When Ca3HfSi2O9 (space group P21/c) is calculated with r2SCAN shifted to the HSE06 gap, the refractive index at 589 nm (along b) is 1.74, the refractive index at 589 nm (at 30° from c) is 1.75 and the refractive index at 589 nm (at 29° from a) is 1.76.
When NbIr (101) [P4/mmm] deposited on MoSi2 (101) [I4/mmm] is calculated with r2SCAN+rVV10, the work of separation is 4.02 J/m², the shortest distance across is 2.26 Å and the contact potential is -0.71 eV.
We ran HSE06+BSE on orthorhombic CaZr2TeO8 (space group Cmmm, no. 65) (+3% biaxial strain parallel to (001)) and found that its binding energy of the lowest direct exciton is 0.767 eV and its refractive index at 589 nm with excitons is 2.074.
When orthorhombic CaYNi10 (space group Pmmm, no. 47) is calculated with r2SCAN + SOC, the magnetic anisotropy constant is 0.58 MJ/m³, the magnetic anisotropy energy is 0.058 meV per magnetic atom, the magnetic anisotropy field is 4.8 T, the magnetic hardness parameter is 2.82, the bound on the energy product is 18 kJ/m³ and the spin magnetisation is 0.30 T.
When trigonal ScThI6 (space group P-31m, no. 162) is calculated with r2SCAN+rVV10, the sizes of spin moments (with spin-orbit coupling, Sc) is 0.45 μB.
We ran r2SCAN+rVV10 on rhombohedral InGeSe (space group R-3m, no. 166) and found that its energy above hull is 6 meV/atom, its cohesive energy is 3.57 eV/atom and its density is 5.41 g/cm³.
We ran r²SCAN on Ba3Cu4Al4 (space group I-43m) and found that its interband ε2 (3 eV) is 12 and its interband ε2 (5 eV) is 3.5.
We ran HSE06 on orthorhombic scandium orthotantalate (space group Cmc21, no. 36) (remark: without LO-TO splitting) and found that its highest zone-center phonon is 988 cm⁻¹.
We ran r²SCAN on Sc3ZrRh4 (space group R-3m) (remark: metallic, and in good metals electrons carry most of the heat) and found that its bulk over shear modulus is 5.77, its longitudinal sound speed is 4.92 km/s, its transverse sound speed is 1.85 km/s, its mean sound speed is 2.10 km/s, its Debye temperature is 243 K and its minimum lattice thermal conductivity is 0.73 W/(m K).
We ran r²SCAN on hexagonal plutonium (space group P63/mmc, no. 194) and found that its mean Bader basin volume (Pu) is 25.4 Å³.
We ran r2SCAN+rVV10 on β-polonium and found that its elastic constant (C11) is 64.3 GPa, its elastic constant (C12) is 44.4 GPa, its elastic constant (C13) is 51.5 GPa, its elastic constant (C33) is 51.6 GPa, its elastic constant (C44) is 23.0 GPa and its elastic constant (C14) is 14.7 GPa.
When the MoSe2 (0001) [P63/mmc]/SeO2 (100) [P42/mbc] heterointerface is calculated with r2SCAN+rVV10 with HSE06 band edges, the valence offset (film less substrate) is 3.95 eV and the conduction offset (film less substrate) is 0.331 eV.
When neutral antisite Al on the Co sublattice (site 1 of 2) in tetragonal Ti2IrRhCo2Al2 (space group P-4m2, no. 115) (32 atoms per supercell) is calculated with PBEsol, the density of states within about 0.4 eV of the Fermi level is 0.577 states/eV per atom, the spin polarisation near the Fermi level is 26.65 %, the net spin moment of the cell is 7.739 μB and the largest spin moment on one atom is 1.006 μB.
When hexagonal NaSc2S3 (space group P63/mmc, no. 194) is calculated with r2SCAN, for the best-conducting or the mean polarisation (remark: above a zero of ε1 at 1.20 eV that is too damped to count), the energy of the lowest plasmon for the best-conducting or the mean polarisation is 1.71 eV.
We ran r2SCAN+rVV10 with HSE06 band edges on the Sr4As2O (001) [I4/mmm]/InGaP2 (001) [P-4m2] [zincblende (100)] heterointerface and found that its valence offset (film less substrate) is -0.23 eV and its conduction offset (film less substrate) is -0.26 eV.
When cubic Ni3PdC (space group Pm-3m, no. 221) is calculated with MACE-MPA-0 (machine-learned potential), the lowest optical phonon at the zone centre (negative if imaginary) is 89.83 cm⁻¹.
We ran r²SCAN on Ag2Au3Zn4 (space group C2/m) and found that its interband ε2 (0.5 eV) is 79, its interband ε2 (0.75 eV) is 44, its interband ε2 (1 eV) is 21, its interband ε2 (1.25 eV) is 9.7, its interband ε2 (1.5 eV) is 5.2 and its interband ε2 (2 eV) is 3.5.
When electrons as charge carriers in LiNbO3-type PbZnO3 is calculated with HSE06 + SOC, the highest power factor over relaxation time (300 K) is 1.8 ×10¹⁰ W/(m K² s), the highest power factor over relaxation time (600 K) is 4.9 ×10¹⁰ W/(m K² s) and the highest power factor over relaxation time (900 K) is 8.9 ×10¹⁰ W/(m K² s).
We ran r²SCAN on tetragonal Sc2ZrRh5Si2 (space group P4/mbm, no. 127) and found that its resistivity times mean free path along worst axis is 88.5 ×10⁻¹⁶ Ω m².
When cubic TiIn6 (space group Fm-3m, no. 225) is calculated with PBEsol+DMFT, the largest lasting moment of a d shell in the paramagnet is 0.314 μB, the largest instantaneous moment of a d shell is 1.730 μB and the mass enhancement of the quasiparticles is 1.125.
We ran r²SCAN on a neutral Sc vacancy defect in CsCl-type ScAl (in the scandium-rich limit) and found that its formation energy is 1.37 eV.
When orthorhombic CoPdGe (space group Cmcm, no. 63) is calculated with PBEsol, the shear modulus is 48 GPa and the Young's modulus is 133 GPa.
When tetragonal Zr5Al3 (space group I4/mcm, no. 140) is calculated with PBEsol (remark: the magnetic order is undecided), the largest atomic moment is 0.04 μB, the magnetisation is 0.02 T and the size of the spin polarisation at Fermi level is 1 %.
When KYPt4 (space group F-43m) is calculated with r²SCAN, the formation energy is -0.75 eV per atom.